DFT results

compound  space group  system  functional  electron-phonon coupling constant λ  electrons' mean free path at 300 K [nm]
ZrNbMo2N4  Pmm2  -  DFT-r2SCAN  0.307  6.792
MgScRh4  F-43m  cell parameters taken from MgLaRh4  DFT-r2SCAN  0.781  2.668
Ta2V2CN3  Pmm2  -  DFT-r2SCAN  0.444  4.408